Ba2SrCl6 in P-62m, hexagonal
functional: DFT (LDA)
unit cell volume (9 atoms): 231.4 Å³
volume per atom: 25.71 Å³

Fe2Al2Ge in C2/m, monoclinic
functional: DFT-r2SCAN
unit cell volume: 143.5 Å³
number of formula units Z: 2
volume per atom: 14.35 Å³

Mg2Sc6BO in Fm-3m, cubic
functional: WC
unit cell volume (Z = 4): 768.0 Å³

Nb4Mo3Ni2 in P-3m1, trigonal
functional: DFT-r2SCAN
unit cell volume: 141.1 Å³
number of atoms in the cell: 9

Ta4WC5 in C2/m, monoclinic
functional: DFT-r2SCAN
unit cell volume: 219.9 Å³
number of atoms in the cell: 20

AgRhSnS4 in Imma, orthorhombic
functional: DFT-r2SCAN
unit cell volume: 568.4 Å³
number of atoms in the cell: 28

Ba3MgTe4 in Pm-3m
functional: DFT (LDA)
unit cell volume (Z = 1): 303.3 Å³
volume per atom: 37.92 Å³

Y6Se3S2 in R-3m, rhombohedral
functional: DFT-r2SCAN
unit cell volume (hexagonal axes, 33 atoms): 796.6 Å³

Ba3SrTi2O8 in Amm2, orthorhombic
functional: MACE-MPA-0 (machine-learned potential)
unit cell volume: 430.1 Å³
number of formula units Z: 2

beta-PbF2
functional: revPBE+D3
unit cell volume (12 atoms): 216.0 Å³

Ge2SnN4 in Cc, monoclinic
functional: DFT-PBE
unit cell volume (Z = 4): 360.2 Å³

Zr2Ta in C2/m, monoclinic
functional: DFT-r2SCAN
unit cell volume: 259.0 Å³
number of atoms in the cell: 12